{"formula": "Sr2ScMoO6", "sg": "No. 14", "xc": "r²SCAN+U", "E_above_hull [meV/atom]": 0.0, "ρ_calc [g/cc]": 5.30}
{"formula": "iron(III) borate", "sg": "No. 62", "xc": "r²SCAN+U", "E_above_hull [meV/atom]": 38, "ρ_calc [g/cc]": 4.10, "expt.": "FeBO3 (trigonal, R-3c): density = 4.28 g/cm³ (298 K, X-ray density)"}
{"formula": "Sr2MgRhO6", "sg": "No. 87", "xc": "r2SCAN", "E_above_hull [meV/atom]": 0.0, "cohesive energy Ec [eV per atom]": 4.98, "ρ_calc [g/cc]": 5.45}
{"formula": "C12H21NO2", "sg": "No. 9", "xc": "r²SCAN+rVV10", "E_above_hull [meV/atom]": 119, "cohesive energy Ec [eV per atom]": 4.45, "ρ_calc [g/cc]": 1.28}
{"formula": "In6BrCl5", "sg": "No. 12", "xc": "r²SCAN+rVV10", "E_above_hull [meV/atom]": 71, "cohesive energy Ec [eV per atom]": 2.89, "ρ_calc [g/cc]": 4.43}
{"formula": "C2H5N4O3PZn", "sg": "No. 14", "xc": "r²SCAN+rVV10", "E_above_hull [meV/atom]": 119, "cohesive energy Ec [eV per atom]": 4.51, "ρ_calc [g/cc]": 2.21}
{"formula": "LaFeF6", "sg": "No. 225", "xc": "r²SCAN+U", "E_above_hull [meV/atom]": 99, "ρ_calc [g/cc]": 3.29}
{"formula": "CsAgThSe3", "sg": "No. 63", "xc": "r²SCAN+rVV10", "E_above_hull [meV/atom]": 0.0, "cohesive energy Ec [eV per atom]": 4.61, "ρ_calc [g/cc]": 6.31, "formation energy with SOC [eV per atom]": -1.546}
{"formula": "skutterudite Co2Ge3S3", "xc": "r2SCAN", "E_above_hull [meV/atom]": 0.0, "cohesive energy Ec [eV per atom]": 4.16, "ρ_calc [g/cc]": 5.60, "expt.": "CoGe1.5S1.5 (alloy, skutterudite-type, ordered anions, R3): density = 5.57 g/cm³ (298 K, X-ray density)"}
{"formula": "magnesium germanium nitride", "sg": "No. 122", "xc": "r2SCAN", "E_above_hull [meV/atom]": 27, "cohesive energy Ec [eV per atom]": 4.50, "ρ_calc [g/cc]": 4.43, "expt.": "MgGeN2 (Pna21): density = 4.41 g/cm³ (X-ray density, X-ray powder diffraction)"}
{"formula": "Hf2NiRuSb2", "sg": "No. 122", "xc": "r2SCAN", "E_above_hull [meV/atom]": 0.0, "cohesive energy Ec [eV per atom]": 5.56, "ρ_calc [g/cc]": 10.7, "formation energy with SOC [eV per atom]": -0.762}
{"formula": "C15H12Br2O", "sg": "No. 9", "xc": "r²SCAN+rVV10", "E_above_hull [meV/atom]": 183, "cohesive energy Ec [eV per atom]": 5.04, "ρ_calc [g/cc]": 1.83}
{"formula": "RbK3Au2As2", "sg": "Pm", "xc": "r²SCAN+rVV10", "E_above_hull [meV/atom]": 4, "cohesive energy Ec [eV per atom]": 2.76, "ρ_calc [g/cc]": 5.26, "formation energy with SOC [eV per atom]": -0.590}
{"formula": "Ra2SnO4", "sg": "No. 139", "xc": "r2SCAN", "E_above_hull [meV/atom]": 0.0, "cohesive energy Ec [eV per atom]": 5.00, "ρ_calc [g/cc]": 8.63, "formation energy with SOC [eV per atom]": -2.489}
{"formula": "CaMg3GeN4", "sg": "No. 88", "xc": "r2SCAN", "E_above_hull [meV/atom]": 0.0, "cohesive energy Ec [eV per atom]": 4.26, "ρ_calc [g/cc]": 3.52}
{"formula": "Pa2TeCl8", "sg": "No. 12", "xc": "r²SCAN+rVV10", "E_above_hull [meV/atom]": 162, "cohesive energy Ec [eV per atom]": 4.36, "ρ_calc [g/cc]": 3.82, "formation energy with SOC [eV per atom]": -1.939}
{"formula": "Ag2NiI4", "sg": "No. 42", "xc": "r²SCAN+U+rVV10", "E_above_hull [meV/atom]": 70, "ρ_calc [g/cc]": 5.39, "formation energy with SOC [eV per atom]": -0.190}
{"formula": "SrLuCuSe2S", "sg": "No. 63", "xc": "r2SCAN", "E_above_hull [meV/atom]": 0.0, "cohesive energy Ec [eV per atom]": 4.82, "ρ_calc [g/cc]": 6.33}
{"formula": "Na2TlNpCl6", "sg": "No. 146", "xc": "r²SCAN+rVV10", "E_above_hull [meV/atom]": 55, "cohesive energy Ec [eV per atom]": 3.80, "ρ_calc [g/cc]": 4.10, "formation energy with SOC [eV per atom]": -2.017}
{"formula": "Y2CBr2", "sg": "No. 166", "xc": "r²SCAN+rVV10", "E_above_hull [meV/atom]": 0.0, "cohesive energy Ec [eV per atom]": 5.43, "ρ_calc [g/cc]": 4.92}
{"formula": "Ca2CeH8", "sg": "Immm", "xc": "r2SCAN", "E_above_hull [meV/atom]": 39, "cohesive energy Ec [eV per atom]": 3.00, "ρ_calc [g/cc]": 3.39}
{"formula": "Li5PuSe4", "sg": "No. 71", "xc": "r2SCAN", "E_above_hull [meV/atom]": 39, "cohesive energy Ec [eV per atom]": 3.65, "ρ_calc [g/cc]": 4.53, "formation energy with SOC [eV per atom]": -1.511}
{"formula": "LaTeF", "sg": "No. 187", "xc": "r2SCAN", "E_above_hull [meV/atom]": 0.0, "cohesive energy Ec [eV per atom]": 5.43, "ρ_calc [g/cc]": 6.48, "formation energy with SOC [eV per atom]": -3.066}
{"formula": "C15H12CuIN2O", "sg": "No. 2", "xc": "r²SCAN+rVV10", "E_above_hull [meV/atom]": 209, "cohesive energy Ec [eV per atom]": 5.12, "ρ_calc [g/cc]": 2.03, "formation energy with SOC [eV per atom]": -0.061}